Simulation summary

Within r2SCAN+rVV10, Cs2NaInP2 (Ibam, no. 72) is found to have a conduction-band density-of-states effective mass of 0.71 m_e, an electron effective density of states (Nc) at 300 K of 1.5e+19 cm^-3, a ΔE to next CB of 0.10 eV, an effective mass of holes of 1.2 m_e, a m_h* (DOS) of 1.6 m_e and a VB effective density of states at 300 K of 5.2e+19 cm^-3.

Holes in ThCuPO (P4/nmm) was studied in r2SCAN + spin-orbit coupling (remark: The undoped crystal's own electrons and holes change the coefficient by 10 μV/K or more up to 10²⁰ per cm³ at 300 K, up to 10²⁰ at 600 K and up to 10²⁰ at 900 K, and the second set's often at heavier doping and lower temperature too. Those values, of which some even have their sign reversed, hang on the overlap, and on giving electrons and holes the same relaxation time. r2SCAN can close a real gap), where its thermoelectric power (TEP) at 300 K with doping of 1e+18 per cubic centimetre equals 0 uV/K, its thermoelectric power (TEP) at 300 K with doping of 1e+19 per cubic centimetre equals 5 uV/K, its thermoelectric power (TEP) at 300 K with doping of 1e+20 per cubic centimetre equals 37 uV/K and its thermoelectric power (TEP) at 300 K with doping of 1e+21 per cubic centimetre equals 23 uV/K.

Within r2SCAN+U shifted to the HSE06 gap, FeSc2SnO6 (P1, no. 1) is found to have a calculated offset of the absorption onset above the band gap of 0.68 eV, a direct-transition absorption onset at α = 10 × 10⁴ cm⁻¹ of 4.73 eV, a direct optical absorption coefficient α at λ = 589 nm of 0.00 per μm and an ideal PCE at 0.5 μm absorber thickness (direct transitions only) of 2.3 %.

Within r2SCAN+U, iron(III) niobate (C2/m, no. 12) is found to have a magnetic moment of 0.00 μB/atom.

Pa3P4 (I-43d, no. 220) was studied in DFT-r2SCAN, where its bulk modulus equals 134 GPa.

Fr2VAs2 (Ibam) was studied in r2SCAN+rVV10, where its largest sphere-integrated spin magnetic moment equals 1.34 μB.

magnesium tantalate (C2/m, no. 12) was studied in AM05, where its harmonic mean of the directional hole effective masses equals 2.775 m_e.

Within DFT-r2SCAN, Ti3Mo (Immm) is found to have a G of 53.2 GPa, a Young's modulus of 141 GPa, a Poisson ratio of 0.33, a D_calc of 5.98 g/cc, a K of 135 GPa and a universal anisotropy of 0.08.

V5Mo4Ni (P4/mmm) was studied in DFT-r2SCAN, where its Drude plasma frequency equals 4.93 eV, its rms band velocity at the Fermi level equals 4.14 ×10⁵ m/s, its interconnect figure of merit ρλ equals 9.65 ×10⁻¹⁶ Ω m², its smallest principal plasma frequency equals 3.99 eV, its ħω_p (max) equals 5.34 eV and its resistivity scaling figure of merit ρλ for the best axis equals 8.13 ×10⁻¹⁶ Ω m².

Within r2SCAN+rVV10, SrCa2AgN (P4/mmm, no. 123) is found to have a bulk modulus of 49 GPa.

Within r2SCAN+U, Sr2ZrVO6 (P2_1/c, no. 14) is found to have a cell volume per atom of 12.7 Å³/atom.

Within DFT-PBEsol, TaAlN2 (11-20) (P3m1, no. 156) (6.2 Å film) is found to have a specific surface energy of 1.41 J/m².

ZnTi2O4F2 (010) (C2, no. 5) was studied in DFT-r2SCAN, where its specific surface energy equals 0.76 J/m².

Within DFT-r2SCAN, Ti6InSn (Amm2, no. 38) is found to have a largest sphere-integrated spin magnetic moment of 1.02 μB.

Interstitial rhodium (Rh_i) in rhodium(III) oxide (Pbcn, no. 60) was studied in DFT-HSE06, where its double donor level (2+/1+) above E_v equals 0.45 eV, its double donor level (2+/1+) below E_c equals 2.09 eV, its donor level (1+/0) above E_v equals 1.49 eV and its donor level (1+/0) below E_c equals 1.05 eV.

Within r2SCAN+rVV10, Th4GeAsS2 (P2/m, no. 10) is found to have a mean atoms-in-molecules (AIM) charge on Th of 1.77 e, a mean atoms-in-molecules (AIM) charge on Ge of -1.94 e, a mean atoms-in-molecules (AIM) charge on As of -1.82 e and a mean atoms-in-molecules (AIM) charge on S of -1.66 e.

Within N12-SX, ordered Cs0.5Na0.5Br (P4/nmm, no. 129) (-0.75% biaxial strain in the (001) plane) is found to have a calculated bandgap energy of 5.00 eV.

Within DFT-r2SCAN, AgSnTeO6 (C2/c, no. 15) (at 300 K) is found to have an upper cut-off frequency enclosing 50% of the integrated spectral thermal conductivity κ(ω) for 100 nm grains of 71 1/cm and an upper cut-off frequency enclosing 90% of the integrated spectral thermal conductivity κ(ω) for 100 nm grains of 198 1/cm.

Within r2SCAN+rVV10, Imm2 Cu2GeTe3(010) on Pm-3m MgAu(100), fit 4 is found to have a work of separation per unit area of 1.10 J/m², a shortest film–substrate distance of 2.64 Å and a contact potential difference Φ(Cu2GeTe3) − Φ(MgAu) of 1.04 eV.

ThRuAsN (P4/nmm, no. 129) was studied in DFT-r2SCAN, where its volume-normalized absorption cross section of a small nanosphere in water (400–700 nm) equals 13 μm²/μm³ and its volume-normalized absorption cross section of a small nanosphere in water (700–1350 nm) equals 2.6 μm²/μm³.

Within DFT-r2SCAN, Na4Ga3Ge3O12Cl sodalite is found to have an rms atomic displacement of sodium per Cartesian direction at 0 K of 0.068 Å, an rms atomic displacement of gallium per Cartesian direction at 0 K of 0.040 Å, an rms atomic displacement of germanium per Cartesian direction at 0 K of 0.038 Å, an rms atomic displacement of oxygen per Cartesian direction at 0 K of 0.062 Å and an rms atomic displacement of chlorine per Cartesian direction at 0 K of 0.066 Å.

Within DFT-r2SCAN, Y2NiIr4Si3 (001) (P-4m2, no. 115) (terminated by Y over Ir) is found to have a workfunction of 2.74 eV.

LaCu2Ga2 (I4/mmm, no. 139) was studied in DFT-r2SCAN, where its bulk modulus equals 92 GPa.

ordered AlP0.4As0.6 (I-4m2, no. 119) was studied in DFT (LDA), where its calculated E_g (direct) equals 1.389 eV.

Within r2SCAN+rVV10, hexagonal FeSn(0001)/orthorhombic AlGaN2(010) [wurtzite (10-10)] (remark: this method failed a lab check: work of separation) is found to have a work of separation per unit area of 2.10 J/m².

Within diffusion Monte Carlo on cohesion (with LDA's fixed nodes), NaBa2IO6 (Fm-3m) is found to have a diffusion Monte Carlo cohesive energy of 4.21 eV per atom.

Al2SnO5 (Cmcm, no. 63) was studied in a calculation of effective masses (r2SCAN on HSE06's structure, without spin-orbit coupling), where its vertical energy spacing from the valence band edge to the next band below equals 0.26 eV.

Y3RuRh2 (P4/mmm, no. 123) was studied in DFT-r2SCAN, where its interband part of Im ε(ω) at a photon energy of 0.5 eV equals 73, its interband part of Im ε(ω) at a photon energy of 0.75 eV equals 46, its interband part of Im ε(ω) at a photon energy of 1 eV equals 28, its interband part of Im ε(ω) at a photon energy of 1.25 eV equals 17, its interband part of Im ε(ω) at a photon energy of 1.5 eV equals 15 and its interband part of Im ε(ω) at a photon energy of 2 eV equals 10.

Within DFT-r2SCAN, BaAgW2O8 (P-1, no. 2) is found to have an occupation n_4d per Ag atom of 9.4, a normalized first moment of the occupied Ag 4d projected density of states about the VBM of -3.32 eV, an occupation n_5p per Ba atom of 5.9, a normalized first moment of the occupied Ba 5p projected density of states about the VBM of -11.18 eV, an occupation n_5d per W atom of 3.1 and a normalized first moment of the occupied W 5d projected density of states about the VBM of -4.80 eV.

A boron-on-silicon substitution (BSi) in disilicon dinitride oxide (Cmc2_1, no. 36) was studied in DD-RSH-CAM (remark: further charges may be stable), where its PL FWHM (300 K, electron capture, initial charge 0) equals 0.85 eV.

Rb3LiCr2Br9 (P-3m1, no. 164) was studied in r2SCAN+U+rVV10, where its spin splitting between the valence band edges equals 1.10 eV and its width of the fully spin-polarized energy window above the CBM equals 2.38 eV.

Li2VTeO6 (Pnn2, no. 34) was studied in DFT-r2SCAN, where its formation energy equals -1.96 eV per atom.